| formula | space group | case | method | γ [mJ/(mol K²)] |
|---|---|---|---|---|
| RhGa4 | P-421c | (001) surface, 13.0 Å film | PBEsol+DMFT | 4.245 |